Q: What does r2SCAN meta-GGA give for the Y6ZnGe2S14(20-21) surface (P3)?
A: The surface energy per unit area is 0.65 J/m2.

Task: estimate the rev-vdW-DF2 result for Hf2VPt (P4/mmm).
Answer: formation energy -0.55 eV per atom

Q: What does r2SCAN meta-GGA give for V2CoB2 (P4/mbm)?
A: The mean imaginary part of the interband dielectric function from 800 to 2500 nm is 34.

Task: estimate the r2SCAN meta-GGA result for In(NO3)3 (Cc).
Answer: Pugh's ratio B/G 1.30, speed of sound (longitudinal) 3.11 km/s, transverse acoustic velocity 1.92 km/s, average elastic wave velocity vm 2.12 km/s, Debye temperature TD 255 K and glass limit of κ_lat 0.63 W/m·K

Q: What does r2SCAN meta-GGA give for bismuth in titanium at 450 K?
A: The ΔG_seg (bulk → GB) is -0.422 eV, the segregation energy at the most favorable site is -0.536 eV and the excess volume per solute atom is 6.766 Å3.

Q: What does r2SCAN meta-GGA give for Pd2Cu2Zn3 (C2/m)?
A: The elastic stiffness constant C44 is 58.0 GPa, the elastic stiffness constant C55 is 36.6 GPa, the elastic stiffness constant C66 is 80.8 GPa, the elastic stiffness constant C15 is -43.7 GPa, the elastic stiffness constant C25 is 22.2 GPa and the elastic stiffness constant C35 is 16.8 GPa.

Task: estimate the r2SCAN+U shifted to the HSE06 gap result for BaLa4Cr4TiO15 (C2/c).
Answer: refractive index for 589 nm light polarised at an angle of 17° to the a-axis 2.27, refractive index at 51° from [001] at a wavelength of 589 nm 2.30 and refractive index along the b axis at 589 nm 2.31

Task: estimate the r2SCAN meta-GGA result for RbNaHgSnTe4 (I-4).
Answer: theoretical energy gap 1.14 eV

Q: What does HSE06 with spin–orbit coupling give for CB electrons in La2BiO5 (P21/c)?
A: The peak thermoelectric power factor per relaxation time at 300 K is 16 ×10¹⁰ W/(m K² s), the peak thermoelectric power factor per relaxation time at 600 K is 24 ×10¹⁰ W/(m K² s) and the peak thermoelectric power factor per relaxation time at 900 K is 21 ×10¹⁰ W/(m K² s).

Task: estimate the r2SCAN+rVV10 result for MgBe4TeSe4 (I-4).
Answer: incompressibility 70 GPa

Task: estimate the r2SCAN+U result for Ba2CuMgV2F14 (C2/c).
Answer: Vzz(Ba) -4.66 ×10²¹ V/m², barium electric field gradient (EFG) asymmetry parameter 0.38, unsigned quadrupole coupling constant (QCC) of Ba 26.6 MHz, highest NQR transition frequency for Ba 13.6 MHz, Vzz(Cu) -18.5 ×10²¹ V/m² and copper electric field gradient (EFG) asymmetry parameter 0.09

Task: estimate the r2SCAN meta-GGA result for CaPdF5 (C2/c).
Answer: crystal density 3.72 g/cm3

Q: What does r2SCAN shifted to the HSE06 gap give for LaAlO3 (P-1)?
A: The zero-frequency electronic refractive index is 1.84, the optical permittivity ε_opt is 3.37, the refractive index at a wavelength of 589 nm is 1.86, the Δn (long-wavelength limit) is 0.032, the birefringence value (Δn) at λ = 589 nm is 0.032 and the Abbe value is 48.
In experiments on LaAlO3 (phase not stated), the refractive index is 4.98 (at 299792 nm, at 1 THz) and the electronic permittivity is 4.

Task: estimate the PET-OMat-S (machine-learned potential) result for La2CoPtGa4Al8 (I4/mmm).
Answer: formation energy -0.60 eV per atom

Q: What does r2SCAN+rVV10 give for Ba3Ca4Au4 (Immm)?
A: The crystal elongation from the Wulff construction is 1.06, the flatness of the equilibrium crystal shape is 1.073, the fraction of the Wulff shape covered by the predominant {hkl} family is 26 %, the ⟨γ⟩_Wulff is 0.60 J/m2, the energy of formation for a particle 5 nanometres in size is -0.439 eV per atom and the degree of sphericity of the equilibrium crystal habit is 0.96.

Task: estimate the r2SCAN meta-GGA result for Sc2S3 (P-1).
Answer: elastic stiffness constant C11 127 GPa, elastic stiffness constant C12 36.3 GPa, elastic stiffness constant C13 36.0 GPa, elastic stiffness constant C22 125 GPa, elastic stiffness constant C23 35.7 GPa and elastic stiffness constant C33 108 GPa